r2SCAN+rVV10 gives Th<sub>8</sub>Tc<sub>3</sub>Te<sub>4</sub>S (space group R-3m) an energy above the convex hull of 17 meV atom⁻¹, a cohesive energy of 6.19 eV per atom, a density of states at the Fermi level of 0.64 per eV per atom, an unenhanced Sommerfeld coefficient γ of 24.2 mJ/(mol K²), a volumetric mass density of 9.64 g/cm³ and a formation energy per atom including spin-orbit coupling of -0.939 eV per atom.
r2SCAN predicts that MnRuPdSn (space group I-4m2) has an energy above the convex hull of 31 meV atom⁻¹, a cohesive energy of 4.56 eV per atom, a density of states at the Fermi level of 0.21 per eV per atom, an unenhanced Sommerfeld coefficient γ of 1.96 mJ/(mol K²), a volumetric mass density of 10.17 g/cm³ and a formation energy per atom including spin-orbit coupling of -0.340 eV per atom.
r2SCAN gives RuIrO4 (space group Cmmm) an energy above the convex hull of 0.0 meV atom⁻¹, a cohesive energy of 5.21 eV per atom, a density of states at the Fermi level of 0.35 per eV per atom, an unenhanced Sommerfeld coefficient γ of 4.86 mJ/(mol K²), a volumetric mass density of 9.39 g/cm³ and a formation energy per atom including spin-orbit coupling of -1.098 eV per atom.
r2SCAN predicts that RhInGa<sub>2</sub> (space group Cmcm) has an energy above the convex hull of 11 meV atom⁻¹, a cohesive energy of 3.80 eV per atom, a density of states at the Fermi level of 0.29 per eV per atom, an unenhanced Sommerfeld coefficient γ of 2.72 mJ/(mol K²) and a volumetric mass density of 8.58 g/cm³.